DFT results

* Au5NbPd6 [Cmmm]: r2SCAN electronic density of states at the Fermi level N(EF) 0.31 per eV per atom
* CoIrGe4 [P4/mmm]: r2SCAN electronic density of states at the Fermi level N(EF) 0.40 per eV per atom
* YbCu4Al8 [I4/mmm]: r2SCAN electronic density of states at the Fermi level N(EF) 0.24 per eV per atom
* ordered Ga0.5Al0.5 [C2/m]: r2SCAN electronic density of states at the Fermi level N(EF) 0.39 per eV per atom
* Rh3In2Sn [P-3m1]: r2SCAN electronic density of states at the Fermi level N(EF) 0.67 per eV per atom
* Na3O4Pd [P2/c]: r2SCAN electronic density of states at the Fermi level N(EF) 0.53 per eV per atom
* CoNi2Zn4 [I4/mmm]: r2SCAN electronic density of states at the Fermi level N(EF) 0.37 per eV per atom
* Ag4Ga2Sc3 [C2/m]: r2SCAN electronic density of states at the Fermi level N(EF) 0.59 per eV per atom
* Ga2Rh2Zn [P4/mbm]: r2SCAN electronic density of states at the Fermi level N(EF) 0.35 per eV per atom
* Ge13PSi17Zn [Pm]: r2SCAN electronic density of states at the Fermi level N(EF) 0.12 per eV per atom
* IrRhY2Zn [Imm2]: r2SCAN electronic density of states at the Fermi level N(EF) 0.48 per eV per atom
* Hf2NbSi2 [P4/mbm]: r2SCAN electronic density of states at the Fermi level N(EF) 0.34 per eV per atom
* LaSn2 [Cmmm]: r2SCAN electronic density of states at the Fermi level N(EF) 0.44 per eV per atom
* Pd2ScSi [Cmcm]: r2SCAN electronic density of states at the Fermi level N(EF) 0.39 per eV per atom
* AuGaZn6 [P-1]: r2SCAN electronic density of states at the Fermi level N(EF) 0.24 per eV per atom
* Al4HfNi15 [P4/mmm]: r2SCAN electronic density of states at the Fermi level N(EF) 0.55 per eV per atom
* CoIn2 [P4/mmm]: r2SCAN electronic density of states at the Fermi level N(EF) 0.83 per eV per atom
* Ga16Ir7Sc6 [Fm-3m]: r2SCAN electronic density of states at the Fermi level N(EF) 0.52 per eV per atom
* LaMn2Si [R3m]: r2SCAN electronic density of states at the Fermi level N(EF) 0.48 per eV per atom
* Cu3GaTi [Cmcm]: r2SCAN electronic density of states at the Fermi level N(EF) 0.38 per eV per atom
* zirconium [R-3m]: r2SCAN electronic density of states at the Fermi level N(EF) 1.02 per eV per atom
* CoIn3Pt12 [P4/mmm]: r2SCAN electronic density of states at the Fermi level N(EF) 0.79 per eV per atom
* La2Si4W3 [P2_1/c]: r2SCAN electronic density of states at the Fermi level N(EF) 0.37 per eV per atom
* Sm3Bi7 [Immm]: r²SCAN+rVV10 electronic density of states at the Fermi level N(EF) 0.54 per eV per atom
* C2GaMo4Si [P-6m2]: r2SCAN electronic density of states at the Fermi level N(EF) 0.51 per eV per atom
* Sm9Sb5O5 [P4/n]: r2SCAN electronic density of states at the Fermi level N(EF) 0.24 per eV per atom
* Al5Ru [P-62m]: r2SCAN electronic density of states at the Fermi level N(EF) 0.39 per eV per atom
* Sc2Fe17C2 [C2/m]: r2SCAN electronic density of states at the Fermi level N(EF) 0.41 per eV per atom
* Al3AuHf3Ir2 [P-62m]: r2SCAN electronic density of states at the Fermi level N(EF) 0.17 per eV per atom
* B4Mo2Ta [Immm]: r2SCAN electronic density of states at the Fermi level N(EF) 0.33 per eV per atom
* Hf3Ni2Zn [P4/mmm]: r2SCAN electronic density of states at the Fermi level N(EF) 0.86 per eV per atom
* BaCoSb2 [Cmcm]: r²SCAN+rVV10 electronic density of states at the Fermi level N(EF) 0.49 per eV per atom